DFT-PBEsol run on CdZnW2O8 in P2, monoclinic finished: unit cell volume = 140.2 Å³, number of formula units Z = 1, volume per atom = 11.68 Å³
DFT-r2SCAN run on MgYTl in P-62m finished: unit cell volume (9 atoms) = 227.4 Å³, volume per atom = 25.26 Å³
rev-vdW-DF2 run on La2Pd2GaAs in P-6m2, hexagonal finished: unit cell volume = 138.3 Å³, number of atoms in the cell = 6
PET-OMAD-S (machine-learned potential) run on Ag2CuSn in P2_1/m, monoclinic finished: unit cell volume = 133.8 Å³, number of atoms in the cell = 8
DFT-PBEsol run on Ga2Se3 in I41md finished: unit cell volume = 550.7 Å³, number of atoms in the cell = 20
SOGGA run on Y3PdZn2 in P-3m1, trigonal finished: unit cell volume (Z = 1) = 127.5 Å³, volume per atom = 21.25 Å³
DFT-r2SCAN run on Ba5ZrNb3O13 in I4mm, tetragonal finished: unit cell volume (44 atoms) = 650.3 Å³
MACE-MPA-0 (machine-learned potential) run on Sr2ZnBN3 in P4/mmm finished: unit cell volume (7 atoms) = 110.6 Å³, volume per atom = 15.80 Å³
DFT-PBE run on HfMoO5 in I4mm, tetragonal finished: unit cell volume (14 atoms) = 272.9 Å³, volume per atom = 19.49 Å³
DFT-PBE run on Ga2AlP3 in Imm2, orthorhombic finished: unit cell volume (12 atoms) = 250.6 Å³
r²SCAN+rVV10 run on CsSnBSe3 in Pm, monoclinic finished: unit cell volume (Z = 1) = 206.2 Å³, volume per atom = 34.37 Å³
MS2 run on perovskite BaZrS3 in Pnma finished: unit cell volume (Z = 4) = 500.2 Å³
r²SCAN+rVV10 run on Sc2HfSe3S in Amm2, orthorhombic finished: unit cell volume = 302.0 Å³, number of formula units Z = 2, volume per atom = 21.57 Å³
LAK run on Hf7Si in I4/mmm, tetragonal finished: unit cell volume (Z = 2) = 349.4 Å³, volume per atom = 21.84 Å³
DFT-PBEsol run on rock-salt silver monofluoride in Fm-3m, cubic finished: unit cell volume = 116.8 Å³, number of atoms in the cell = 8, volume per atom = 14.60 Å³
DFT-HSE06 run on CdMg3Te4 in Pmm2, orthorhombic finished: unit cell volume = 272.7 Å³, number of formula units Z = 1
DFT-r2SCAN run on Ca2Au in I4/mmm finished: unit cell volume (Z = 2) = 176.8 Å³, volume per atom = 29.46 Å³
HSE06+D3 run on silicon tetrahydride (SiH4) in I-43m, cubic (remark: doubtful: two programs disagree under rVV10) finished: unit cell volume (10 atoms) = 140.8 Å³
DFT-PBEsol run on BaCaPt2Ga2 in C2/m, monoclinic finished: unit cell volume = 273.7 Å³, number of atoms in the cell = 12
MACE-MPA-0 (machine-learned potential) run on SrCaRu2O6 in Amm2 finished: unit cell volume = 241.0 Å³, number of atoms in the cell = 20, volume per atom = 12.05 Å³
r²SCAN+rVV10 run on K2Ca3Rh9P7 in P-6 finished: unit cell volume (21 atoms) = 375.5 Å³, volume per atom = 17.88 Å³
SevenNet-l3i5 (machine-learned potential) run on TiCo4Cu in F-43m, cubic finished: unit cell volume (24 atoms) = 288.1 Å³
HSE06+D3(BJ) run on BiAsTe3 in Cm, monoclinic finished: unit cell volume (Z = 4) = 596.1 Å³
DFT-PBE run on L12 FePt3 in Pm-3m, cubic finished: unit cell volume (Z = 1) = 59.56 Å³
DFT-PBEsol run on Sr2CuSbO6 in Fm-3m, cubic finished: unit cell volume (Z = 4) = 489.2 Å³, volume per atom = 12.23 Å³
DFT-PBEsol run on BaAlGa in P-6m2 finished: unit cell volume (3 atoms) = 86.53 Å³
DFT-r2SCAN run on Mg2RhSi in P63/mmc finished: unit cell volume = 133.4 Å³, number of atoms in the cell = 8, volume per atom = 16.67 Å³
r²SCAN+D3(BJ) run on Bi2Sb2STe5 in P2/m, monoclinic finished: unit cell volume = 325.2 Å³, number of formula units Z = 1
r²SCAN+U+rVV10 run on Cu3O2(O2) in P-1, triclinic finished: unit cell volume = 139.0 Å³, number of formula units Z = 2, volume per atom = 9.930 Å³
DFT-PBEsol run on HfZr3Pd4Ge4 in Pm finished: unit cell volume (12 atoms) = 199.9 Å³, volume per atom = 16.66 Å³
rVV10 run on silicon(II) chloride (SiCl2) in Pnma, orthorhombic finished: unit cell volume = 324.4 Å³, number of atoms in the cell = 12
DFT-HSE06 run on scheelite LuNbO4 in I41/a finished: unit cell volume (Z = 4) = 286.4 Å³, volume per atom = 11.93 Å³